First-principles data

DFT (r2SCAN) run on Ni12Sn3Sb (P4/mmm) finished: number of electrons in occupied 3d states per Ni atom = 8.9, centroid of the occupied Ni 3d PDOS (EF = 0) = -1.89 eV, number of electrons in occupied 5s states per Sn atom = 1.5, centroid of the occupied Sn 5s PDOS (EF = 0) = -8.65 eV, number of electrons in occupied 5p states per Sn atom = 2.9, centroid of the occupied Sn 5p PDOS (EF = 0) = -4.65 eV